First-principles data

DFT (PBEsol) run on TaMoIr2Co4 (space group Cmmm) finished: net moment = 0.15 μB/formula unit
PBE+U run on Fe₂YSrO₅ (space group I4/mmm) finished: net magnetic moment = 0.00 μB/formula unit